Calculated properties

According to r2SCAN+rVV10, RbAuTe2 in P4/mbm, No. 127 has a shear modulus μ of 11.4 GPa, a modulus of elasticity in tension of 29.2 GPa, a ν of 0.28, a crystal density of 6.43 g/cc, a bulk modulus of 19.6 GPa and an AU of 1.4.

According to r²SCAN, testibiopalladite (PdSbTe) has a shear modulus μ of 35.7 GPa, a modulus of elasticity in tension of 94.0 GPa, a ν of 0.32, a crystal density of 8.18 g/cc, a bulk modulus of 85.4 GPa and an AU of 0.18.

At the r2SCAN+rVV10 level, Ca6Sb3P in P21/c shows a shear modulus μ of 16.5 GPa, a modulus of elasticity in tension of 43.2 GPa, a ν of 0.31, a crystal density of 3.24 g/cc, a bulk modulus of 36.1 GPa and an AU of 0.47.

According to r²SCAN, K2SrTa2O7 in I4/mmm, No. 139 has a shear modulus μ of 61.1 GPa, a modulus of elasticity in tension of 155 GPa, a ν of 0.27, a crystal density of 6.16 g/cc, a bulk modulus of 104 GPa and an AU of 1.9.

According to r²SCAN, La2Cu2O2TeS in P4mm, No. 99 has a shear modulus μ of 34.4 GPa, a modulus of elasticity in tension of 90.3 GPa, a ν of 0.31, a crystal density of 6.62 g/cc, a bulk modulus of 79.0 GPa and an AU of 0.72.

At the r²SCAN level, Li2SiO3 in C2/m, No. 12 shows a shear modulus μ of 118 GPa and a modulus of elasticity in tension of 280 GPa.

At the r²SCAN level, TlScS2 in P63/mmc, No. 194 shows a shear modulus μ of 31 GPa and a modulus of elasticity in tension of 79 GPa.

As measured, SmSI (R-3m) has a density of 5.25 g/cm³ (rhombohedral, direct density measurement). At the r2SCAN+rVV10 level, SmSI in R-3m, No. 166 shows a shear modulus μ of 11.1 GPa, a modulus of elasticity in tension of 29.1 GPa, a ν of 0.31, a crystal density of 5.25 g/cc, a bulk modulus of 23.5 GPa and an AU of 0.52.

At the r²SCAN level, XA-type Fe2CoSi shows a shear modulus μ of 112 GPa and a modulus of elasticity in tension of 287 GPa.

When Rb2TiF6 (P-3m1) is measured, the density is 3.6 g/cm³. At the r²SCAN level, cubic Rb2TiF6 shows a shear modulus μ of 8.0 GPa, a modulus of elasticity in tension of 21.1 GPa, a ν of 0.32, a crystal density of 3.51 g/cc, a bulk modulus of 19.4 GPa and an AU of 0.03.

According to r²SCAN, Ta3CoN in P-1, No. 2 has a shear modulus μ of 111 GPa, a modulus of elasticity in tension of 291 GPa, a ν of 0.31, a crystal density of 15 g/cc, a bulk modulus of 256 GPa and an AU of 0.35.

According to r²SCAN, IrSiTe in P21/c, No. 14 has a shear modulus μ of 94.1 GPa, a modulus of elasticity in tension of 232 GPa, a ν of 0.23, a crystal density of 9.90 g/cc, a bulk modulus of 143 GPa and an AU of 0.36.